With PET-OMat-S (machine-learned potential), we obtain for Sc2HfGa5 (space group I4mm) a volume of the conventional unit cell of 292.7 Å³ and a number of formula units Z of 2.
Calculations on HfTiWN3 (space group P3m1) with PET-OMAD-S (machine-learned potential) yield a volume of the conventional unit cell of 61.37 Å³ and a number of atoms in the cell of 6.
Calculations on AlGa₂PO₇ (space group Cm) with r²SCAN+D4 yield a volume of the conventional unit cell (Z = 2) of 234.2 Å³.
With MACE-MPA-0 (machine-learned potential), we obtain for InGa₃P₄ (space group Cm) a volume of the conventional unit cell (16 atoms) of 358.1 Å³.
Calculations on Ni3C (space group P6322) with r2SCAN meta-GGA yield a volume of the conventional unit cell of 76.41 Å³ and a number of atoms in the cell of 8.
With r²SCAN+rVV10, we obtain for C₅H₅BClNO₂ (space group P2₁/c) a volume of the conventional unit cell (Z = 4) of 637.8 Å³.
Calculations on K₂BeF₄ (space group Pnma) with r²SCAN0 yield a volume of the conventional unit cell of 396.2 Å³, a number of formula units Z of 4 and a volume per atom of 14.15 Å³.
Calculations on Rb₂TeS₂ (space group Cmc2₁) with r2SCAN meta-GGA yield a volume of the conventional unit cell (20 atoms) of 659.1 Å³ and a volume per atom of 32.95 Å³.